Calculated properties

compound, space group, method, remark, total magnetic moment [μB/formula unit]
PbTi2O5, #59, HSE06, -, 0.00
Ba2PdGe2O7, #15, r2SCAN, -, 0.00
MnFe2V3O12, Cc, r²SCAN+U, -, 4.00
Nd2Fe2O3Se2, #139, r2SCAN, doubtful: the cell isn't fully relaxed; other calculations of this phase find no net moment, 14.00
Hf3Pd5, #123, r²SCAN+rVV10, -, 0.00
MoTlO4, Cmmm, rMS-RPBEl, another spin order may be lower, 0.99
Cu2BrCl3, #12, r²SCAN+U+rVV10, -, 0.00
CuZn4S4Cl, #198, r2SCAN, -, 0.00
Cs2BaV4O12, P4/mmm, r2SCAN, -, 0.02
Fe4Co, #69, RPBE, -, 11.27
wolframite-type InVO4, P2/c, r2SCAN, -, 0.00
Bi2S5, P-1, r²SCAN+rVV10, -, 0.00
LiSiS2, #10, r²SCAN+rVV10, -, 0.00
SrCa4Zn2, P21/m, r2SCAN, -, 0.34
SmAu2Si2, I4/mmm, PBEsol, other calculations of this phase find no net moment, 5.68
Ir4Si3, R-3m, r2SCAN, -, 0.00
NaReSiO6, #149, r2SCAN, -, 0.00
Cs2Na2Se, #166, PBEsol, -, 0.00
Mg24Pt16Zn9, R3m, PBEsol, -, 0.00
CoAu5, #123, rev-vdW-DF2+SOC, other calculations of this phase find no net moment, 1.7
RbCrSn3O8, Cm, PBE+U, another spin order may be lower, 3.00
Co2Ag3Cu11, P3m1, PBE, -, 0.00
LiSrGe2, #62, r2SCAN, -, 0.00
OsO2Cl2, #139, HISS, another spin order may be lower, 1.12